Computed values

formula; space group; case; method; result
hexagonal VSe; P6_3/mmc; -; r2SCAN meta-GGA; magnetization M 0.00 Bohr magnetons per atom
rhombohedral Ga7NAs6; R3; -; PET-OMat-S (machine-learned potential); lowest zone-center optical phonon frequency (negative if imaginary) 79.55 1/cm
rhombohedral Bi(0001)/cubic NiSi2(111); -; -; r²SCAN+rVV10; "work of separation 0.70 J/m^2; closest atomic contact across the interface 2.80 angstrom; work function of the film minus that of the substrate -0.77 eV"
tetragonal BaLa2Sc2O7; P4_2/mnm; K_Ba; r²SCAN with HSE06 band edges; "ZPL (e⁻ capture at q = 0) 4.58 eV; relaxation energy for electron capture in charge state 0 1.15 eV; mean energy of the phonons coupled to electron capture by a center of charge 0 52 meV; lower limit on the Huang–Rhys factor for electron capture by a center of charge 0 22.3; classical activation energy for non-radiative electron capture by a centre of charge 0 2.57 eV; emission peak energy for radiative electron capture in charge state 0 3.43 eV"
orthorhombic La2MnN3; Immm; -; r²SCAN+SOC; "anisotropy constant K 1.03 MJ/m³; magnetic anisotropy energy (MAE) 0.59 meV per magnetic atom"
Sc3Zr3FeBi2; P-62m; -; r2SCAN meta-GGA; "m(Sc) 0.14 μB; m(Fe) 2.31 μB"
Mn2Pd4GaSb; P4/mmm; -; r2SCAN meta-GGA; formation energy -0.52 eV atom⁻¹
orthorhombic La4WSe2S; Fmmm; -; SevenNet-l3i5 (machine-learned potential); atomic volume 28.1 Å³ per atom